Formula, Symmetry, Functional, Bulk modulus B [GPa]
Ca2Ir3O8, C2/m, r²SCAN, 137
CdGaSbSe, R3m, r2SCAN+rVV10, 54
AgBiOSe, P4/nmm, r²SCAN, 80
erbium monosilicide, Cmcm, r²SCAN, 99